Simulation summary

Q: What does MS2 give for intermetallic HfZrInAl (space group P4mm, No. 99)?
A: The volume of the conventional unit cell is 79.56 Å³ and the number of formula units Z is 1.

Q: What does r²SCAN give for CdTiO3 (space group R3c)?
A: The volume of the unit cell (hexagonal axes) is 339.3 Å³ and the number of atoms in the cell is 30.

Q: What does r²SCAN give for SrCaLaSbO₆ (space group P1̄, No. 2)?
A: The unit-cell volume is 291.4 Å³ and the number of atoms in the cell is 20.

Task: estimate the r²SCAN result for intermetallic WCu₃ (space group P1̄, No. 2).
Answer: volume of the unit cell 1019 Å³, number of atoms in the cell 80 and volume per atom 12.74 Å³

Task: estimate the r2SCAN+U result for ScPuF₆ (scandium plutonium fluoride) (space group Fm3̄m, No. 225).
Answer: conventional cell volume 642.9 Å³, number of atoms in the cell 32 and volume per atom 20.09 Å³

Task: estimate the MACE-MPA-0+D3(BJ) (machine-learned potential) result for BAl2As2Sb (space group Imm2).
Answer: volume of the unit cell 252.1 Å³ and number of formula units Z 2

Q: What does PBEsol give for intermetallic CuAgAl (space group Pmmm, No. 47)?
A: The unit-cell volume (Z = 1) is 52.45 Å³.

Task: estimate the LDA result for Ba2LaTaO6 (space group C2/m).
Answer: cell volume 309.7 Å³ and number of formula units Z 2